DFT results

beta-VO5P (space group Pnma, no. 62), temperature: 300
functional: HSE06
highest principal lattice thermal conductivity at 300 K from the Peierls–Boltzmann equation with the HSE06 hybrid functional: 7.85 W m-1 K-1
average lattice thermal conductivity without isotope scattering at 300 K from the Boltzmann transport equation using HSE06: 4.18 W m-1 K-1
relative contribution of four-phonon processes to the scattering of heat-carrying modes at 300 K, from the Boltzmann transport equation with HSE06: 18.0 %
Λ at κ_cum/κL = 0.5 (HSE06 phonon BTE, 300 K): 10.4 nm
lattice contribution to the a-axis thermal conductivity at 300 K (HSE06 + BTE): 2.07 W m-1 K-1
lattice thermal conductivity along the b axis at 300 K from the Boltzmann transport equation with HSE06: 7.85 W m-1 K-1

Ag2CdO4 (space group I41/amd)
functional: HSE06
highest principal lattice thermal conductivity at 300 K from the Peierls–Boltzmann equation with the HSE06 hybrid functional: 22.63 W m-1 K-1
κL enhancement of the isotopically pure crystal over natural abundance at 300 K in HSE06: 1.68 %

trigonal Ac2O3 (space group P-3m1, no. 164)
functional: HSE06
highest principal lattice thermal conductivity at 300 K from the Peierls–Boltzmann equation with the HSE06 hybrid functional: 3.21 W m-1 K-1

tetragonal ZnAg2SiTe4 (space group I-4, no. 82), temperature: 300
functional: HSE06
highest principal lattice thermal conductivity at 300 K from the Peierls–Boltzmann equation with the HSE06 hybrid functional: 1.40 W m-1 K-1
average lattice thermal conductivity without isotope scattering at 300 K from the Boltzmann transport equation using HSE06: 1.41 W m-1 K-1
relative contribution of four-phonon processes to the scattering of heat-carrying modes at 300 K, from the Boltzmann transport equation with HSE06: 21.0 %
Λ at κ_cum/κL = 0.5 (HSE06 phonon BTE, 300 K): 70.6 nm
lattice contribution to the a-axis thermal conductivity at 300 K (HSE06 + BTE): 1.40 W m-1 K-1
lattice thermal conductivity along the b axis at 300 K from the Boltzmann transport equation with HSE06: 1.40 W m-1 K-1

monoclinic V2Co2MgO8 (space group C2/m, no. 12), temperature: 300
functional: HSE06
remark: without scattering by spins
highest principal lattice thermal conductivity at 300 K from the Peierls–Boltzmann equation with the HSE06 hybrid functional: 6.38 W m-1 K-1
average lattice thermal conductivity without isotope scattering at 300 K from the Boltzmann transport equation using HSE06: 5.71 W m-1 K-1
lattice contribution to the a-axis thermal conductivity at 300 K (HSE06 + BTE): 5.73 W m-1 K-1
lattice thermal conductivity along the b axis at 300 K from the Boltzmann transport equation with HSE06: 5.00 W m-1 K-1
HSE06 lattice thermal conductivity κ_lat in the c direction at 300 K from the phonon Boltzmann equation: 6.25 W m-1 K-1

hübnerite (WMnO4), temperature: 300
functional: HSE06
remark: without scattering by spins
highest principal lattice thermal conductivity at 300 K from the Peierls–Boltzmann equation with the HSE06 hybrid functional: 6.41 W m-1 K-1
average lattice thermal conductivity without isotope scattering at 300 K from the Boltzmann transport equation using HSE06: 4.40 W m-1 K-1
lattice contribution to the a-axis thermal conductivity at 300 K (HSE06 + BTE): 4.12 W m-1 K-1
lattice thermal conductivity along the b axis at 300 K from the Boltzmann transport equation with HSE06: 2.67 W m-1 K-1
HSE06 lattice thermal conductivity κ_lat in the c direction at 300 K from the phonon Boltzmann equation: 6.36 W m-1 K-1

hexagonal Sc3GeN2 (space group P63/mmc, no. 194), temperature: 300
functional: HSE06
remark: without scattering by electrons; metallic, and in good metals electrons carry most of the heat; the lattice part leaves out scattering by electrons, so may be too high
highest principal lattice thermal conductivity at 300 K from the Peierls–Boltzmann equation with the HSE06 hybrid functional: 9.87 W m-1 K-1
average lattice thermal conductivity without isotope scattering at 300 K from the Boltzmann transport equation using HSE06: 9.44 W m-1 K-1
lattice contribution to the a-axis thermal conductivity at 300 K (HSE06 + BTE): 9.87 W m-1 K-1
lattice thermal conductivity along the b axis at 300 K from the Boltzmann transport equation with HSE06: 9.87 W m-1 K-1
HSE06 lattice thermal conductivity κ_lat in the c direction at 300 K from the phonon Boltzmann equation: 7.40 W m-1 K-1